Within r2SCAN+U, Sr2ZnCoO4 in P3121 is found to have a magnetic moment of 0.00 μB per formula unit.